Simulation summary

Fe15GaGe4 (space group R-3m) by r2SCAN meta-GGA → cell volume V (hexagonal axes) 717.0 Å³, number of atoms in the cell 60
CsSmMnSe3 (space group Cmcm) by r2SCAN+rVV10 → cell volume V 749.0 Å³, number of atoms in the cell 24, volume per atom 31.21 Å³
BaCuP (space group P63/mmc) by PET-MAD-S 1.6 (machine-learned potential) → conventional cell volume 139.7 Å³, number of atoms in the cell 6
C20H8Se2 (space group P21/c) by r2SCAN+D3(BJ)-ATM → volume of the unit cell 657.0 Å³, number of formula units Z 2, volume per atom 10.95 Å³
BaCa2ZnSi2O8 (space group P-3m1) by rigid-ion Morse (force field) → volume of the conventional unit cell 175.7 Å³, number of formula units Z 1
La3As2S (space group P-3m1) by DFT (PBEsol) → conventional cell volume 163.1 Å³, number of formula units Z 1
SnSi3Ge4 (space group I-42m) by r2SCAN meta-GGA → unit-cell volume 733.6 Å³, number of formula units Z 4
Nb4NiInC2 (space group P-6m2) by DFT (PBEsol) → cell volume (8 atoms) 114.1 Å³
PrRu2Zn2B (space group P4/mmm) by DFT (PBE) → cell volume (Z = 1) 98.22 Å³
Ti2GeC MAX phase by r2SCAN, at 300 K with vibrations → unit cell volume 107.5 Å³, number of atoms in the cell 8
sodium tantalate (space group R-3) by DFT (PBE) → cell volume (hexagonal axes) 399.3 Å³, number of formula units Z 6, volume per atom 13.31 Å³
LuAsSe (space group Pnma) by r2SCAN meta-GGA → volume of the conventional unit cell 254.8 Å³, number of atoms in the cell 12
HgZnSTe (space group P3m1) by revPBE → unit-cell volume 236.3 Å³, number of formula units Z 2
TiMoSe3Te (space group P3m1) by r2SCAN+rVV10 → unit cell volume 135.5 Å³, number of atoms in the cell 6
CoPt2Si6 (space group Immm) by PW91 → conventional cell volume 273.0 Å³, number of atoms in the cell 18
Ta2NbN3 (space group P-6) by SevenNet-l3i5 (machine-learned potential) → unit cell volume 70.30 Å³, number of atoms in the cell 6
LuSH (space group P63/mmc) by PET-OMat-S (machine-learned potential) → unit cell volume 84.82 Å³, number of formula units Z 2
Gd2PtNiP2 (space group Pmc21) by PBE+U → unit cell volume (12 atoms) 223.6 Å³
La15ScGa16O48 (space group R32) by HSE06 hybrid DFT → unit cell volume (hexagonal axes) 2801 Å³, number of formula units Z 3, volume per atom 11.67 Å³
IrZn2Sb (space group Cmcm) by r2SCAN+rVV10 → volume of the conventional unit cell (Z = 4) 281.0 Å³, volume per atom 17.56 Å³
rutile GeO2 (space group P42/mnm) by rigid-ion Morse (force field) → unit cell volume (Z = 2) 56.42 Å³
RbBBrF3 (space group C2/m) by r2SCAN+rVV10 → unit-cell volume 482.4 Å³, number of atoms in the cell 24
Rh3Bi2As (space group Cmc21) by r2SCAN meta-GGA → unit cell volume (24 atoms) 458.6 Å³
PuNTe (space group P4/nmm) by DFT (PBEsol) → unit cell volume (6 atoms) 109.8 Å³